According to r2SCAN+U, V(SeO3)2 in P21/c (temperature: 600 K) has a phonon frequency at 50% of cumulative κ_lat (grain size 100 nm) of 58 cm-1 and a phonon frequency at 90% of cumulative κ_lat (grain size 100 nm) of 261 cm-1. At the r2SCAN+U level, DyCrTeO6 in P-31c (temperature: 600 K) shows a phonon frequency at 50% of cumulative κ_lat (grain size 100 nm) of 85 cm-1 and a phonon frequency at 90% of cumulative κ_lat (grain size 100 nm) of 327 cm-1.